DFT results

Crystal & Space group & Method & Unit cell volume [Å³] & Number of atoms in the cell & Volume per atom [Å³] \\
\hline
CsCuMn2Cl8 & No. 147 & r²SCAN+U+rVV10 & 303.5 & 12 & 25.29 \\